{"formula": "As3 Ta1 W1", "sg": "C2/m", "xc": "r2SCAN", "conventional cell volume (20 atoms) [Å³]": 366.9}
{"formula": "Al2 Nb1 Ru3", "sg": "P-3m1", "xc": "PW91", "conventional cell volume [Å³]": 86.95, "number of formula units Z": 1, "volume per atom [Å³]": 14.49}
{"formula": "Heusler Rh2MnGe", "xc": "rVV10", "unit cell volume [Å³]": 227.7, "number of formula units Z": 4, "volume per atom [Å³]": 14.23}
{"formula": "ordered Hg0.75Zn0.25Se", "sg": "I-42m", "xc": "r2SCAN+rVV10+SOC", "volume of the conventional unit cell (16 atoms) [Å³]": 431.1}
{"formula": "Au1 Pd1 Ta2", "sg": "Pmmm", "xc": "MACE-MPA-0 (machine-learned potential)", "cell volume V [Å³]": 67.53, "number of atoms in the cell": 4, "volume per atom [Å³]": 16.88}
{"formula": "Ca3 Pd2 Zn9", "sg": "Immm", "xc": "r2SCAN", "unit-cell volume [Å³]": 502.9, "number of atoms in the cell": 28}
{"formula": "F6 Li1 Rh1 Sr1", "sg": "P312", "xc": "r2SCAN+SOC", "cell volume V [Å³]": 124.5, "number of formula units Z": 1}
{"formula": "CdRhF6", "sg": "R-3", "xc": "r2SCAN", "cell volume (hexagonal axes, Z = 3) [Å³]": 328.6, "volume per atom [Å³]": 13.69}
{"formula": "Hg1 S2 Zn1", "sg": "R-3m", "xc": "SevenNet-0 (machine-learned potential)", "unit-cell volume (hexagonal axes) [Å³]": 231.3, "number of formula units Z": 3}
{"formula": "C1 Ge1 Si4", "sg": "P3m1", "xc": "LAK", "unit cell volume [Å³]": 105.9, "number of formula units Z": 1, "volume per atom [Å³]": 17.66}
{"formula": "ScHf4AlN2", "sg": "P-6m2", "xc": "MACE-MPA-0 (machine-learned potential)", "unit-cell volume [Å³]": 132.3, "number of atoms in the cell": 8}
{"formula": "Li2 Mo1 Te4", "sg": "I-42m", "xc": "rev-vdW-DF2", "volume of the unit cell [Å³]": 448.8, "number of formula units Z": 2}
{"formula": "Fe1 Ni4 Pd1", "sg": "C2/m", "xc": "EAM (force field)", "volume of the unit cell (Z = 2) [Å³]": 141.3, "volume per atom [Å³]": 11.78}
{"formula": "La1 P1 S4", "sg": "I-4", "xc": "PET-OMat-S+D3(BJ) (machine-learned potential)", "cell volume V [Å³]": 247.8, "number of atoms in the cell": 12, "volume per atom [Å³]": 20.65}
{"formula": "Nb2 Pt3 S1 Se9", "sg": "P3m1", "xc": "PBE+D3(BJ)", "cell volume [Å³]": 308.0, "number of atoms in the cell": 15}
{"formula": "P1 Ta1", "sg": "P-6m2", "xc": "PET-MAD-S 1.6 (machine-learned potential)", "volume of the unit cell [Å³]": 31.41, "number of atoms in the cell": 2}